SO2 in P1, at 2 GPa | r2SCAN+D3(BJ) | computed Eg^dir 3.096 eV